r2SCAN gives InB2As3 (Imm2) a volume of the conventional unit cell (Z = 2) of 212.2 Å³ and a volume per atom of 17.68 Å³.

MACE-MPA-0 (machine-learned potential) gives intermetallic Pt2CuAl2 (P3m1, No. 156) a volume of the conventional unit cell of 80.29 Å³, a number of atoms in the cell of 5 and a volume per atom of 16.06 Å³.

HSE12s gives TiPdCuGa (F-43m) a volume of the conventional unit cell (16 atoms) of 227.4 Å³.

r2SCAN+U gives cubic MnZrF6 a volume of the conventional unit cell of 561.3 Å³ and a number of formula units Z of 4.

PBEsol+D3(BJ) predicts that GaAl5P3As3 (P3m1, No. 156) has a volume of the conventional unit cell of 254.1 Å³ and a number of formula units Z of 1.

r2SCAN+rVV10 predicts that Ca4PbO5 (calcium lead oxide) (C2/m, No. 12) has a volume of the conventional unit cell (Z = 2) of 288.4 Å³.

HISS gives SnGe5Si2 (Pmm2, No. 25) a volume of the conventional unit cell (8 atoms) of 184.3 Å³.

SevenNet-0 (machine-learned potential) gives Bi2RuTiO6 (bismuth ruthenium titanium oxide) (P4/mmm, No. 123) a volume of the conventional unit cell (Z = 1) of 125.2 Å³ and a volume per atom of 12.52 Å³.